Calculated properties

Within DFT-r2SCAN, the Au-Ga compound Au$_{8}$Ga in I4/mmm, tetragonal is found to have a unit cell volume (Z = 2) of 312.7 Å³. Within r2SCAN0, Li$_{2}$HgSiS$_{2}$Se$_{2}$ in Fmm2, orthorhombic is found to have a unit cell volume (Z = 4) of 702.4 Å³. the Fe-Ni-Be compound FeNiBe$_{6}$ in Pmmm, orthorhombic was studied in DFT-r2SCAN, where its unit cell volume equals 66.64 Å³, its number of formula units Z equals 1 and its volume per atom equals 8.330 Å³. Ca$_{10}$N$_{4}$SeS$_{3}$ in P1, triclinic was studied in SevenNet-0 (machine-learned potential), where its unit cell volume equals 385.8 Å³ and its number of formula units Z equals 1. Cr$_{3}$SiTe$_{4}$ in Cmmm, orthorhombic was studied in DFT-r2SCAN, where its unit cell volume (Z = 2) equals 495.8 Å³. Pt3CuAl in Cmcm was studied in DFT-r2SCAN, where its unit cell volume equals 281.2 Å³ and its number of atoms in the cell equals 20. Within r2SCAN+U, cobalt vanadium oxide (CoVO$_{3}$) in P$\bar{1}$, triclinic is found to have a unit cell volume of 100.6 Å³ and a number of formula units Z of 2. CuAu-ordered CuAlSe2 in P-4m2 was studied in r2SCAN+rVV10, where its unit cell volume equals 85.24 Å³ and its number of formula units Z equals 1.